First-principles data

monoclinic Si6CSn2Ge3 [C2]
functional: SevenNet-0 (machine-learned potential)
conventional cell volume (24 atoms): 501.3 Å³
volume per atom: 20.89 Å³

cubic W-Be compound WBe5 [F-43m]
functional: r²SCAN
conventional cell volume: 225.8 Å³
number of formula units Z: 4